Calculated properties

CsKAgSb (Ama2), (110) surface, 10.2 Å film | HISS | surface ionization energy 2.40 eV
BiMnO₅P (101̄) (P2₁/c), O-terminated, with O, O and BiMn beneath, from the bulk band edges | r2SCAN+U | surface ionization energy 5.53 eV
O₆Sr₂TaYb (001) (P2₁/c), terminated by 2 O, with YbTa beneath, from the bulk band edges | DFT-r2SCAN | surface ionization energy 5.32 eV
Ba2SeS (R-3m), (10-17) surface, ending in half a plane of S over Ba, from the bulk band edges | r2SCAN+rVV10 | surface ionization energy 4.79 eV
AlBCu₂S₄ (110) (I4̄), S-terminated, with CuAl beneath, from the bulk band edges | DFT-HSE06 | surface ionization energy 6.25 eV
Sr5ZrTi4O15 (R-3m), (01-12) surface | r2SCAN+rVV10 | surface ionization energy 5.95 eV
GeO₆TiV (210) (P4₂nm), terminated by 3 O, with 3 O, TiGeV and 3 O beneath, from the bulk band edges | r2SCAN+U | surface ionization energy 7.22 eV
Ba₂O₄Si (010) (P2₁/m), film 8.5 angstroms in thickness | DFT-HSE06 | surface ionization energy 6.22 eV
MgO₄ZnZr (001) (Imma), Zr₂O₄-terminated, with Zn beneath, from the bulk band edges | DFT-HSE06 | surface ionization energy 6.83 eV
AsGaO₄ (011) (C222₁), terminated by a half-occupied layer of O, with O beneath, from the bulk band edges | DFT-HSE06 | surface ionization energy 10.46 eV
CsH₂O₂P (100) (Pnma), film 12.7 angstroms in thickness | DFT-r2SCAN | surface ionization energy 5.92 eV
GeO₃Sr (100) (Pm3̄m), terminated by a half-occupied layer of SrO, with GeO₂ beneath, from the bulk band edges | DFT-HSE06 | surface ionization energy 6.07 eV
BiS2 (C2/m), (110) surface, ending in Bi over S, from the bulk band edges | r2SCAN+rVV10 | surface ionization energy 5.13 eV
AsBi₃Te₃ (101) (P2₁/m), Bi-terminated, with AsTe₃ beneath, from the bulk band edges | r2SCAN+rVV10 | surface ionization energy 4.73 eV
Lu₂O₆W (013) (P2/c), terminated by a half-occupied layer of O, with O beneath, from the bulk band edges | DFT-r2SCAN | surface ionization energy 7.12 eV
AgFRaS (100) (P4/nmm), film 6.4 angstroms in thickness | DFT-PBEsol | surface ionization energy 3.73 eV
BrRhTe (C2/m), two-dimensional (2D) nanosheet, 3L | r2SCAN+D3(BJ) | surface ionization energy 5.38 eV
CH₃NH₃AsO₂·H₂O (001) (P2₁), H-terminated, with O beneath, from the bulk band edges | r2SCAN+rVV10 | surface ionization energy 5.57 eV
Cd₂HgMgTe₄ (112̄0) (P3m1), film 11.5 angstroms in thickness | N12-SX | surface ionization energy 5.53 eV
IrSeSi (010) (P2₁/c), Si-terminated, with Se beneath, from the bulk band edges | DFT-HSE06 | surface ionization energy 6.05 eV
CuTaTe₄Tl₂ (100) (C2/c) | r2SCAN+rVV10 | surface ionization energy 4.63 eV
MgMo3S4 (P-1), (001) surface, ending in MgS over S, from the bulk band edges | DFT-HSE06 | surface ionization energy 5.62 eV
InSbSnTe4, sheet | HSE06@PBE (remark: doubtful) | ionization energy 4.75 eV
BeO₄Zn₃ (010) (Pmn2₁), O-terminated, with Zn beneath, from the bulk band edges | DFT-HSE06 | surface ionization energy 7.47 eV
AuH₃Rb (100) (I4/mmm) | r2SCAN+rVV10 | surface ionization energy 5.14 eV
CdIn₂N₄Si (102) (I4̄2m) | DFT-r2SCAN | surface ionization energy 5.31 eV
Ba₂BiMgSb (010) (Cmc2₁), Ba-terminated, with Bi beneath, from the bulk band edges | r2SCAN+rVV10 | surface ionization energy 3.17 eV
Ca₄N₂S (001) (Cmcm), Ca-terminated, with N beneath, from the bulk band edges | DFT-HSE06 | surface ionization energy 2.77 eV
MoO₃ (100) (Pna2₁), O-terminated, with a half-occupied layer of O and Mo beneath, from the bulk band edges | DFT-HSE06 | surface ionization energy 9.31 eV; vs lab value: MoO3 (Pnma): surface ionisation energy 9.5 eV
CoKO₂ (001) (P4/nmm) | DFT-r2SCAN | surface ionization energy 2.92 eV
CdHgTe2, sheet | DFT-HSE06 | ionization energy 6.00 eV
Al₂SiTe (110) (I4̄2d) | r2SCAN+rVV10 | surface ionization energy 5.15 eV